DFT results

At the r²SCAN+U+rVV10 level, rhombohedral sodium manganese chloride Na2MnCl6 (space group R-3, #148) shows a unit-cell volume (hexagonal axes) of 612.9 Å³ and a number of formula units Z of 3.
At the r²SCAN+U level, Sr7LuMn8Se8O48 (space group P1) shows a unit-cell volume (Z = 1) of 890.6 Å³.